Computed values

Calculations on BeGeTe4Tl2 (I-42m) with r2SCAN+rVV10 yield a conventional cell volume of 471.8 Å³, a number of atoms in the cell of 16 and a volume per atom of 29.49 Å³.
Calculations on Ga2InN6Sc3 (Amm2) with PET-OMat-S (machine-learned potential) yield a conventional cell volume of 315.7 Å³ and a number of formula units Z of 2.